First-principles data

LaCu4In (space group F-43m); r²SCAN; density ρ: 8.458 g/cm3; ⟨dNN⟩: 2.730 Å; unit cell dimension a: 7.361 Å; average distance from the La site to its 16 nearest neighbors: 3.088 Å
AgHgI (space group Pm); r2SCAN+rVV10; formation energy relative to the convex hull: 65 meV per atom; E_coh per atom: 1.92 eV atom⁻¹; density ρ: 8.08 g/cm3; formation energy with SOC: -0.109 eV atom⁻¹
Hf₃Zr₃TaN₈ (space group #166); r²SCAN; CIELAB lightness L*: 84; CIELAB a* (+ red, − green): 0.00; color parameter b*: 73; colour coordinate C* (CIELAB): 73
zinc-blende AlAs (space group F-43m), As on Al's site; DD-RSH-CAM; luminescence band width at room temperature for capture of a hole by the defect with charge 0: 0.26 eV
CaP₂ (301) (space group #98); r²SCAN (remark: perhaps lowered by a distortion); surface energy per unit area: 0.4 J/m^2
β-MgMoO₄ (space group #12), +3% uniaxial strain along [100]; r²SCAN; electron effective mass: 3.26 m0
Al₇Sb₅As₂ (space group #160), +1% biaxial strain in the (0001) plane; TPSSh; calculated direct band gap: 1.168 eV
GaSn₂ (space group #166); r²SCAN; enthalpy of formation: 0.1 eV atom⁻¹
Ag3PdNi (space group P2/m); HSE12; electronic density of states near the Fermi level (within about 0.2 eV): 0.230 states/eV per atom; maximum atom-resolved spin moment: 1.049 Bohr magnetons
Cu2CdGeS2Te2 (space group Fmm2), -0.75% uniaxial strain along [001]; SOGGA; volume: 23 Å³/atom
SrIrIn₅ (space group #123); r2SCAN, with independent particles; extinction coefficient k of the film at 193 nm: 1.88; optical constant n of the film at a wavelength of 193 nm: 1.11
BaSrCuS3 (space group Cmcm); r2SCAN+rVV10; Cu–S nearest-neighbor distance: 2.32 Å; Sr–S nearest-neighbor distance: 2.89 Å; Ba–S nearest-neighbor distance: 3.14 Å
Pd(111) coating on brookite-type TiO₂(110); r2SCAN+rVV10; metal–substrate distance: 1.93 Å
RbLiOs₂O₈ (space group #12); r²SCAN; rubidium electric field gradient (Vzz): -5.91 ×10²¹ V/m²; ηQ(Rb): 0.22; Rb quadrupolar coupling constant CQ (absolute value): 19.1 MHz; Rb NQR frequency ν_NQR (highest line): 9.62 MHz; lithium electric field gradient (Vzz): -0.07 ×10²¹ V/m²
TiCu3 (space group Pmmn), -1% uniaxial strain along [100]; EAM (force field) (remark: without LO-TO splitting); highest optical phonon frequency at Γ: 292 cm-1
Au₃Sb (space group #221); r²SCAN; unscreened intraband plasma energy: 7.12 eV; lowest plasmon frequency: 12.89 eV; LSPR quality factor −ε′/ε″ (λ = 633 nm): 0.50; percentage of solar radiation absorbed by an opaque slab: 30 %; luminous transmittance T_lum for a 10 nm thin film: 18 %; mean interband ε″ (800–2500 nm): 26
Nb₅IrRh₄ (space group #123); GGA-PBEsol; enthalpy of formation: -0.5 eV atom⁻¹
TlMgPuCl6 (space group P-31c); r2SCAN+rVV10; n-type DOS effective mass: 13 m0; effective conduction band density of states (300 K): 1.2e+21 cm^-3; energy offset of the next same-spin conduction band: 0.00 eV; energy offset to the CBM of the other spin channel: 1.66 eV; hole density-of-states effective mass: 24 m0; effective density of states at the valence band edge at room temperature: 2.9e+21 cm^-3
ZnSc₅S₈ (space group #216); r²SCAN; shear elastic modulus: 27.0 GPa; Young's modulus (Y): 72.8 GPa; Poisson ratio: 0.35; density ρ: 3.04 g/cm3; bulk modulus B: 80.7 GPa; Ranganathan–Ostoja-Starzewski anisotropy index: 0.54
BaGe2Br6 (space group C2/m); r2SCAN+rVV10; Ge–Br nearest-neighbor distance: 2.49 Å; Ba–Br nearest-neighbor distance: 3.27 Å
GaAs, Ruᵢ; DD-RSH-CAM; luminescence band width at room temperature for capture of an electron by the defect with charge +2: 0.24 eV
AgBS₂ (space group #161), electrons in the conduction band; r2SCAN + SOC; S (600 K, doping 1e+18 cm⁻³): -733 uV/K; S (600 K, doping 1e+19 cm⁻³): -534 uV/K; S (600 K, doping 1e+20 cm⁻³): -336 uV/K; S (600 K, doping 1e+21 cm⁻³): -141 uV/K
BaSc₂Te₄ (space group #62), V_Te, site 4c at 0.38 0.25 0.53, in the growth that favours it most; r2SCAN+rVV10 with HSE06 band edges (remark: further charges may be stable); midgap formation energy: 1.07 eV
BaLaZnRuO₆ (space group #1); r²SCAN; effective mass mn* for electrons 14° away from the c axis: 2.8 m0; electron effective mass at 13° from the b axis: 3.8 m0; effective mass of electrons at an angle of 2° to the normal of the (100) plane: 23 m0